We ran PBE+U on Ca3ZnCrO6 [R-3c] and found that its volume of the conventional unit cell (hexagonal axes) is 794.0 Å³, its number of formula units Z is 6 and its volume per atom is 12.03 Å³. When SrAcAlO4 [C2/m] is calculated with r²SCAN, the unit cell volume (28 atoms) is 373.5 Å³. When BiSbSe3 [Pmn21] is calculated with r²SCAN+D3(BJ), the volume of the conventional unit cell (Z = 4) is 563.2 Å³. When In2Cu [Fm-3m] is calculated with LDA, the conventional cell volume is 234.0 Å³ and the number of formula units Z is 4. When Cu3Au3Nb2Se8 [P-43m] is calculated with r²SCAN, the conventional cell volume (64 atoms) is 1606 Å³. When RbKMgGeO4 [I-4] is calculated with r²SCAN+D3(BJ)-ATM, the unit cell volume (16 atoms) is 255.9 Å³. When CuGe10MoTe8Se4 [P3m1] is calculated with r²SCAN+rVV10, the conventional cell volume (24 atoms) is 607.4 Å³. When RuCo2NiSi8 [Cm] is calculated with r²SCAN, the cell volume V is 316.1 Å³ and the number of atoms in the cell is 24. When Cs4Zn7Te5O24 [P312] is calculated with r²SCAN+rVV10, the unit-cell volume is 682.4 Å³ and the number of atoms in the cell is 40. We ran r²SCAN+U+rVV10 on Cu2Sc2O5 [Pna2_1] and found that its unit cell volume is 400.0 Å³ and its number of formula units Z is 4. We ran MEAM (force field) on B2 nickel monoaluminide and found that its volume of the conventional unit cell (Z = 1) is 23.81 Å³. When HfTi2In [P4/mmm] is calculated with TM, the conventional cell volume (Z = 1) is 75.36 Å³. When silicon(IV) oxide [P6_222] is calculated with MACE-MPA-0+D3(BJ) (machine-learned potential), the conventional cell volume is 124.3 Å³, the number of atoms in the cell is 9 and the volume per atom is 13.81 Å³. When Ga2AlPSb2 [I-4m2] is calculated with GGA-PBEsol, the conventional cell volume is 308.9 Å³, the number of atoms in the cell is 12 and the volume per atom is 25.74 Å³. We ran r²SCAN+rVV10 on ScZnIn2 [Cmcm] and found that its volume of the conventional unit cell is 322.2 Å³ and its number of atoms in the cell is 16. We ran r²SCAN on MgTa3O5 [P-1] and found that its unit cell volume is 214.7 Å³ and its number of atoms in the cell is 18. We ran r²SCAN on K6Fe2O5 [Cm] and found that its volume of the conventional unit cell (26 atoms) is 516.0 Å³. We ran PET-OMat-S (machine-learned potential) on TiNbO4 [Cmmm] and found that its unit cell volume (12 atoms) is 138.0 Å³ and its volume per atom is 11.50 Å³. We ran GGA-PBEsol on SrZrSeO6 [P312] and found that its unit cell volume (9 atoms) is 124.7 Å³. We ran GGA-PBEsol on Ti3Rh6Fe2Ni [C2/m] and found that its conventional cell volume (Z = 2) is 315.3 Å³ and its volume per atom is 13.14 Å³. We ran PBE+U on Sr2CoNi2F10 [C2/m] and found that its unit cell volume (Z = 4) is 779.4 Å³ and its volume per atom is 12.99 Å³. When CaPd2As2 [I4/mmm] is calculated with MACE-MPA-0 (machine-learned potential), the unit cell volume (10 atoms) is 193.9 Å³. We ran MACE-MPA-0 (machine-learned potential) on Na2LiCoH6 [P-3m1] and found that its unit cell volume is 105.4 Å³ and its number of formula units Z is 1. We ran r²SCAN on magnesium gallium oxide [R3m] and found that its conventional cell volume (hexagonal axes, 42 atoms) is 430.1 Å³ and its volume per atom is 10.24 Å³.